When cubic Li3Sb is calculated with r2SCAN, the unit cell volume (16 atoms) is 281.8 Å³.
We ran MACE-MPA-0 (machine-learned potential) on SrRhIrGe2 in F222 and found that its unit cell volume is 394.9 Å³ and its number of atoms in the cell is 20.
We ran GFN1-xTB (tight binding) on B2PN in Cm and found that its unit cell volume (24 atoms) is 209.0 Å³ and its volume per atom is 8.709 Å³.
We ran SevenNet-l3i5 (machine-learned potential) on HgSnSTe in C2/m and found that its unit cell volume is 428.4 Å³ and its number of formula units Z is 4.
When Na2InFeO4 in P2/m is calculated with PBEsol, the unit cell volume (Z = 1) is 92.14 Å³ and the volume per atom is 11.52 Å³.
When ZrRh3B in Pm-3m is calculated with r2SCAN+rVV10, the unit cell volume (Z = 1) is 68.85 Å³.
When Ba2IrC6 in Fm-3m is calculated with MS-PBEl, the unit cell volume is 493.0 Å³ and the number of formula units Z is 4.
We ran PET-MAD-S 1.6+D3(BJ) (machine-learned potential) on 4H-Ge and found that its unit cell volume (8 atoms) is 181.4 Å³ and its volume per atom is 22.67 Å³.